DFT results

AuI(001) [P4$_2$/ncm]/Ga$_2$O$_3$(100) [C2/m]; r2SCAN+rVV10; work of separation 0.291 J/m²; minimum atom–atom distance between film and substrate 3.32 Å; potential step due to the interface dipole -0.0611 eV